First-principles data

At the SCAN level, hexagonal In3AgAu2Ca3 (space group P-62m) (remark: doubtful) shows a density of states within about 0.2 eV of the Fermi energy of 0.488 states/eV per atom.
According to HSE12s, a (100)-oriented slab of In5Ti2 (ca. 10 Å thick, outermost indium exchanged for zinc) (remark: doubtful) has a density of states within about 0.2 eV of the Fermi energy of 0.409 states/eV per atom.
At the GGA-PBEsol level, tetragonal AgFeSc2 (space group P4/mmm) shows a density of states within about 0.2 eV of the Fermi energy of 0.545 states/eV per atom and a Fermi velocity averaged over the Fermi surface of 4.373 10⁵ m/s.
According to LAK, RhAg3Zn4 (space group P4/mmm) has a density of states within about 0.2 eV of the Fermi energy of 0.248 states/eV per atom.
At the GAM level, cubic IrSrBa2S6 (space group Fm-3m) (remark: doubtful: a missing or small moment may come from starting with too little spin, or none) shows a density of states within about 0.2 eV of the Fermi energy of 1.490 states/eV per atom.
According to GGA-PBEsol, tetragonal NiAu4 (space group I4/mmm) has a density of states within about 0.2 eV of the Fermi energy of 0.493 states/eV per atom.
According to r2SCAN meta-GGA, tetragonal Zn2PdY3 (space group P4/mmm) has a density of states within about 0.2 eV of the Fermi energy of 0.627 states/eV per atom.
At the DFT-LDA level, cubic Zn2YMg (space group Fm-3m) shows a density of states within about 0.2 eV of the Fermi energy of 0.345 states/eV per atom and a Fermi velocity averaged over the Fermi surface of 7.714 10⁵ m/s.
According to TM, tetragonal InTi2TaB (space group P4/mmm) has a density of states within about 0.2 eV of the Fermi energy of 0.659 states/eV per atom.
According to GGA-PBEsol, a (001)-oriented monoclinic Y6Mg2C surface (space group C2/m) (t_film = 11.4 Å) has a density of states within about 0.2 eV of the Fermi energy of 1.637 states/eV per atom.
According to r2SCAN meta-GGA, orthorhombic FeCaSi2 (space group Cmcm) (pressurized to 2.5 GPa) has a density of states within about 0.2 eV of the Fermi energy of 0.597 states/eV per atom and a highest spin moment of any atom of 1.696 μB.
At the r2SCAN meta-GGA level, orthorhombic Al2In3NAs4 (space group Imm2) shows a density of states within about 0.2 eV of the Fermi energy of 0.017 states/eV per atom.
At the optB86b-vdW level, InP (space group I4/m) (at 2 GPa) (remark: doubtful) shows a density of states within about 0.2 eV of the Fermi energy of 0.386 states/eV per atom.
According to GGA-PBEsol, tetragonal AlPb4Ca5 (space group P4/mmm) has a density of states within about 0.2 eV of the Fermi energy of 0.395 states/eV per atom.
At the r2SCAN meta-GGA level, orthorhombic Sn7Gd3 (space group Cmmm) shows a density of states within about 0.2 eV of the Fermi energy of 0.386 states/eV per atom, a spin polarisation in the vicinity of the Fermi level of -8.58 % and a highest spin moment of any atom of 7.155 μB.
According to OFR2, hexagonal AlTi5 (space group P-62m) has a density of states within about 0.2 eV of the Fermi energy of 0.830 states/eV per atom.
According to r2SCAN meta-GGA, a (11-20)-oriented slab of AgBa2Si (around 9 Å in thickness, indices relative to the ordered structure's axes) (remark: doubtful: a missing or small moment may come from starting with too little spin, or none) has a density of states within about 0.2 eV of the Fermi energy of 0.623 states/eV per atom.
At the vdW-DF2 level, monoclinic Ru5Rh3 (space group P2/m) shows a density of states within about 0.2 eV of the Fermi energy of 1.030 states/eV per atom.